Simulation summary

orthorhombic Y2CoGe (Amm2)
functional: r2SCAN meta-GGA
average net Bader charge per Y atom: 1.55 e
average net Bader charge per Co atom: -1.33 e
average net Bader charge per Ge atom: -1.76 e

tetragonal VCrMn (I4mm)
functional: r2SCAN meta-GGA
average net Bader charge per V atom: 0.48 e
average net Bader charge per Cr atom: -0.12 e
average net Bader charge per Mn atom: -0.37 e

orthorhombic Cs2NaPbBr5 (Cmc21)
functional: r²SCAN+rVV10
average net Bader charge per Cs atom: 0.83 e
average net Bader charge per Na atom: 0.87 e
average net Bader charge per Pb atom: 1.20 e
average net Bader charge per Br atom: -0.75 e

tetragonal WNi14Al (P4/mmm)
functional: r2SCAN meta-GGA
average net Bader charge per W atom: 0.81 e
average net Bader charge per Ni atom: -0.21 e
average net Bader charge per Al atom: 2.10 e

monoclinic Pd2Cu5Ag2 (C2/m)
functional: r2SCAN meta-GGA
average net Bader charge per Pd atom: -0.31 e
average net Bader charge per Cu atom: 0.14 e
average net Bader charge per Ag atom: -0.04 e

orthorhombic Hf3CSb (Cmcm)
functional: r2SCAN meta-GGA
average net Bader charge per Hf atom: 1.35 e
average net Bader charge per C atom: -2.29 e
average net Bader charge per Sb atom: -1.74 e

tetragonal Ag2CuGeTe4 (I-4)
functional: r²SCAN+rVV10
average net Bader charge per Ag atom: 0.12 e
average net Bader charge per Cu atom: 0.21 e
average net Bader charge per Ge atom: 0.42 e
average net Bader charge per Te atom: -0.22 e

monoclinic CaNiSn2 (P21/m)
functional: r2SCAN meta-GGA
average net Bader charge per Ca atom: 1.41 e
average net Bader charge per Ni atom: -0.68 e
average net Bader charge per Sn atom: -0.37 e

tetragonal Zr2CoGa8 (P4/mmm)
functional: r2SCAN meta-GGA
average net Bader charge per Zr atom: 1.32 e
average net Bader charge per Co atom: -0.57 e
average net Bader charge per Ga atom: -0.26 e

BaGa2(P2O7)2 (P-1)
functional: r2SCAN meta-GGA
average net Bader charge per Ba atom: 1.71 e
average net Bader charge per Ga atom: 2.15 e
average net Bader charge per P atom: 3.89 e
average net Bader charge per O atom: -1.54 e

triclinic AlSeCl7 (P1)
functional: r²SCAN+rVV10
average net Bader charge per Al atom: 2.46 e
average net Bader charge per Se atom: 1.35 e
average net Bader charge per Cl atom: -0.54 e

triclinic Ca2MnVO6 (P-1)
functional: r²SCAN+U
average net Bader charge per Ca atom: 1.61 e
average net Bader charge per Mn atom: 1.85 e
average net Bader charge per V atom: 2.38 e
average net Bader charge per O atom: -1.24 e

rhombohedral La2Fe3Co (R-3m)
functional: r2SCAN meta-GGA
average net Bader charge per La atom: 1.01 e
average net Bader charge per Fe atom: -0.42 e
average net Bader charge per Co atom: -0.75 e

hexagonal Mg3Al4Ge2 (P-62m)
functional: r2SCAN meta-GGA
average net Bader charge per Mg atom: 1.57 e
average net Bader charge per Al atom: 0.13 e
average net Bader charge per Ge atom: -2.62 e

Ba2AgSi3 (Fmmm)
functional: r2SCAN meta-GGA
average net Bader charge per Ba atom: 1.25 e
average net Bader charge per Ag atom: -0.52 e
average net Bader charge per Si atom: -0.66 e

triclinic BaYF6 (P-1)
functional: r2SCAN meta-GGA
average net Bader charge per Ba atom: 1.75 e
average net Bader charge per Y atom: 2.41 e
average net Bader charge per F atom: -0.69 e

trigonal Ba3In2SnBi6 (P-3m1)
functional: r²SCAN+rVV10
average net Bader charge per Ba atom: 1.27 e
average net Bader charge per In atom: 0.01 e
average net Bader charge per Sn atom: 0.11 e
average net Bader charge per Bi atom: -0.66 e

rhombohedral LaPt3 (R-3m)
functional: r2SCAN meta-GGA
average net Bader charge per La atom: 1.64 e
average net Bader charge per Pt atom: -0.55 e

monoclinic Ce2MnO2Te2 (C2/m)
functional: r2SCAN meta-GGA
average net Bader charge per Ce atom: 1.93 e
average net Bader charge per Mn atom: 1.23 e
average net Bader charge per O atom: -1.35 e
average net Bader charge per Te atom: -1.19 e

tetragonal Ca5Zn2Bi (I4/mcm)
functional: r2SCAN meta-GGA
average net Bader charge per Ca atom: 1.25 e
average net Bader charge per Zn atom: -1.91 e
average net Bader charge per Bi atom: -2.43 e

orthorhombic Na2TbWO4(PO4) (Ibca)
functional: r2SCAN meta-GGA
average net Bader charge per Na atom: 0.91 e
average net Bader charge per Tb atom: 2.29 e
average net Bader charge per W atom: 2.94 e
average net Bader charge per P atom: 3.88 e
average net Bader charge per O atom: -1.37 e

BaSnF6 (R-3)
functional: r2SCAN meta-GGA
average net Bader charge per Ba atom: 1.79 e
average net Bader charge per Sn atom: 2.83 e
average net Bader charge per F atom: -0.77 e

zinc-blende InP (F-43m)
functional: r²SCAN+rVV10
average net Bader charge per In atom: 0.97 e
average net Bader charge per P atom: -0.97 e

CaLa2Co2 (Cmmm)
functional: r2SCAN meta-GGA
average net Bader charge per La atom: 0.99 e
average net Bader charge per Co atom: -1.17 e

orthorhombic Y2PdAu (Amm2)
functional: r2SCAN meta-GGA
average net Bader charge per Y atom: 1.69 e
average net Bader charge per Pd atom: -1.62 e
average net Bader charge per Au atom: -1.77 e

rhombohedral Sr8AsP3Cl4 (R-3m)
functional: r²SCAN+rVV10
average net Bader charge per Sr atom: 1.46 e
average net Bader charge per As atom: -2.00 e
average net Bader charge per P atom: -2.03 e
average net Bader charge per Cl atom: -0.90 e

monoclinic Ba3Se4I2 (C2/c)
functional: r²SCAN+rVV10
average net Bader charge per Ba atom: 1.47 e
average net Bader charge per Se atom: -0.73 e
average net Bader charge per I atom: -0.75 e

monoclinic Li4Sr3Ge2N6 (C2/m)
functional: r2SCAN meta-GGA
average net Bader charge per Li atom: 0.86 e
average net Bader charge per Sr atom: 1.46 e
average net Bader charge per Ge atom: 1.82 e
average net Bader charge per N atom: -1.92 e

Ba4InBi (C2/c)
functional: r2SCAN meta-GGA
average net Bader charge per Ba atom: 0.97 e
average net Bader charge per In atom: -1.91 e
average net Bader charge per Bi atom: -1.98 e

Ta3Ru5 (Cmmm)
functional: r2SCAN meta-GGA
average net Bader charge per Ta atom: 1.36 e
average net Bader charge per Ru atom: -0.82 e

monoclinic calcium niobium oxynitride (P21/c)
functional: r2SCAN meta-GGA
average net Bader charge per Ca atom: 1.57 e
average net Bader charge per Nb atom: 2.70 e
average net Bader charge per O atom: -1.33 e
average net Bader charge per N atom: -1.61 e

rhombohedral Li3Pu3VS8 (R-3m)
functional: r2SCAN meta-GGA
average net Bader charge per Li atom: 0.91 e
average net Bader charge per Pu atom: 1.86 e
average net Bader charge per V atom: 1.57 e
average net Bader charge per S atom: -1.23 e